Computed values

Compound	Symmetry	Case	Theory	Surface energy [J/m²]
Sr2RuNbO6	I4/m, no. 87	(103)-oriented surface	r2SCAN meta-GGA	1.44